First-principles data

crystal	symmetry	case	functional	remark	result
Nb₂Co₃Ag₂	R3m, rhombohedral	-	r2SCAN meta-GGA	-	net moment 0.67 μB per atom
Rb₂CdMnF₆	Fm3̄m, cubic	-	HSE06 hybrid DFT	-	calculated band gap 3.82 eV
Na₃Cd₂OsO₆	C2/m, monoclinic	-	r2SCAN meta-GGA	-	nearest neighbours (Os–O) 1.98 Å; nearest neighbours (Cd–O) 2.31 Å; nearest neighbours (Na–O) 2.33 Å
BaAuIn3	I4mm	neutral Au interstitial, 25-atom cell, from the pure elements	BEEF-vdW	doubtful: it includes the strain energy of another functional's geometry	defect formation energy 0.98 eV
Sr₂HoMoO₆	P2₁/c, monoclinic	-	r²SCAN+U	-	shear modulus 72.5 GPa; Young's modulus 187 GPa; Poisson ratio 0.29; density 6.39 g/cm³; hydrostatic bulk modulus 150 GPa; universal anisotropy index 0.26
Nb₂NiGe	P2₁/m, monoclinic	-	r2SCAN meta-GGA	-	volume 15.5 Å³ per atom
W₂MnB₂	Immm, orthorhombic	-	r2SCAN meta-GGA	-	states at the Fermi level 0.46 per eV per atom
Cs₄Mo₅O₁₅(P₂O₇)	C222₁, orthorhombic	-	r2SCAN meta-GGA	-	calculated band gap 3.67 eV
WSi₂(110)/1L MoTe₂	-	-	r²SCAN+rVV10	-	unrelaxed work of separation 0.974 J/m²; spacing 2.79 Å; work function of the contact 4.319 eV
Sr₂Cu₂Ga	Immm, orthorhombic	-	r2SCAN meta-GGA	-	absorption of a small sphere in water (400 to 700 nm) 34 μm²/μm³; absorption of a small sphere in water (700 to 1350 nm) 5.0 μm²/μm³
LaSb(100) on a SrZnO₂(101) substrate	-	-	r²SCAN+rVV10	this method failed a lab check: work of separation	work of separation 1.03 J/m²
Mn4Si5O15	P-1	-	r²SCAN+U	-	distance to the next valence band of its spin 0.00 eV
Fe₂Ge₃O₈	C2/m, monoclinic	-	r²SCAN+U	-	elastic constant (C44) 95.1 GPa; elastic constant (C55) 54.5 GPa; elastic constant (C66) 28.7 GPa; elastic constant (C15) 6.6 GPa; elastic constant (C25) -15.9 GPa; elastic constant (C35) -58.9 GPa
TaCoCu₄	F4̄3m, cubic	-	EAM (force field)	without LO-TO splitting	top optical phonon 418 cm⁻¹
Ti₄WIr₃	I4/mmm, tetragonal	-	PET-OMat-S (machine-learned potential)	-	energy of formation -0.74 eV per atom
I4/m Ti5Se4(100) on P63mc AlN(10-10), fit 2	-	-	r²SCAN+rVV10	-	shortest distance across 2.10 Å; interface dipole -0.506 eV
(112̄0)-oriented LiCa₃OsO₆ surface	R3̄c, rhombohedral	Ca₂O₂ termination above Ca, from the bulk band edges	HSE06 hybrid DFT	-	surface electron affinity 1.26 eV
VRh₅In₄	P4/mmm, tetragonal	-	r2SCAN meta-GGA	-	plasma frequency 2.99 eV; rms Fermi velocity 3.17 ×10⁵ m/s; resistivity times mean free path 20.2 ×10⁻¹⁶ Ω m²; lowest plasma frequency 2.75 eV; highest plasma frequency 3.42 eV; resistivity times mean free path along best axis 17.3 ×10⁻¹⁶ Ω m²
Cu₂Al₂TeS₃	C2, monoclinic	-	r2SCAN meta-GGA	-	refractive indices for light polarised (at θ = 71° from z and φ = 180° from x) 2.592; refractive indices for light polarised (along b) 2.595; refractive indices for light polarised (at θ = 19° from z and φ = 0° from x) 2.605
ZrTi₂Nb	Pmma, orthorhombic	-	r2SCAN meta-GGA	-	wavelength (dip in reflectance) 430 nm; reflectance (dip in reflectance) 53 %
TaNbRu₄Pt₂	I4/mmm, tetragonal	-	HSE06 hybrid DFT	-	lowest optical phonon at the zone centre (negative if imaginary) 77.87 cm⁻¹
Lu₃AlO₆	Cmc2₁, orthorhombic	-	r2SCAN meta-GGA	-	energy above hull 30 meV/atom; cohesive energy 7.07 eV/atom; density 8.75 g/cm³
AgMnO2	C2/m	-	r²SCAN+U	-	bulk modulus 122 GPa
Pd₂PtGa₂	Cmc2₁, orthorhombic	-	r2SCAN meta-GGA	-	permittivity at 633 nm (ε1) -3.3; permittivity at 633 nm (ε2) 17
Cs₄Hg₃Cl₁₀	I4/mmm, tetragonal	-	r²SCAN+rVV10	-	mean electron mass 0.37 electron masses
(0 1 0)-oriented HfTe₅ surface	Cmcm, orthorhombic	2 Te termination above Te	r²SCAN+rVV10	-	outer atoms move out from slab middle (Te) 0.00 Å
Ag₂VO₂(PO₄)	C2/m, monoclinic	hole carriers	r²SCAN with spin–orbit coupling	The holes are so heavy that they may hop rather than move in bands, which the calculation assumes	Seebeck coefficient at 300 K (doping 1e+18 per cm³) 713 μV/K; Seebeck coefficient at 300 K (doping 1e+19 per cm³) 515 μV/K; Seebeck coefficient at 300 K (doping 1e+20 per cm³) 320 μV/K; Seebeck coefficient at 300 K (doping 1e+21 per cm³) 142 μV/K
BaIn₆Sn₂	P4/mmm, tetragonal	-	DFT (PBEsol)	doubtful	density of states within about 0.2 eV of the Fermi level 0.653 states/eV per atom
Rb₃NaPb₂F₉	P3̄m1, trigonal	-	r2SCAN meta-GGA	-	interband ε2 (0.5 eV) 0.00; interband ε2 (0.75 eV) 0.10; interband ε2 (1 eV) 1.5; interband ε2 (1.25 eV) 2.0; interband ε2 (1.5 eV) 1.8; interband ε2 (2 eV) 0.47
NiV₂S₆	C2/m, monoclinic	-	r²SCAN+rVV10	-	net moment 0.00 μB per atom
Rb₂UBr₄Cl₂	C2/m, monoclinic	-	r²SCAN+U	-	mean electron mass 14.00 electron masses
Ca2HfZrO6	P21/c	Al on Zr's site, in the growth that favours it most	r²SCAN with HSE06 band edges	-	formation energy with Fermi level at valence band top (charge +2) 0.22 eV; formation energy with Fermi level at valence band top (charge 0) 1.95 eV; formation energy with Fermi level at valence band top (charge -1) 3.19 eV